Computed values

Calculations on Na interstitial migration in wurtzite GaN (P63mc, no. 186) (q=+1) with DFT (r2SCAN) yield a migration barrier along [0 0 1] of 2.48 eV and a three-dimensional diffusion barrier (upper limit) of 2.66 eV.
With DFT (r2SCAN), we obtain for Mg interstitial migration in ordered crystalline InGaZnO4 (q=+2) (remark: this method missed its lab check) a migration barrier along [0 1 0] of 1.02 eV.
With hybrid DFT (HSE06), we obtain for Be migration by the vacancy mechanism in GaP (F-43m) (zinc-blende, on Ga's site, paired with a vacancy of Ga, charge -4) (remark: The guest and the vacancy have formal charges of one sign, so they may repel, and be kept together only by the definition) a 3D migration barrier of 2.20 eV and a peak energy of the highest guest-atom jump of 2.20 eV.
With CCSD(T) embedded in RPA+, we obtain for Zn migration by the interstitial mechanism in SiC (4H, charge +2) (remark: this method missed its lab check) an E_m in the (0 0 1) plane of 1.52 eV.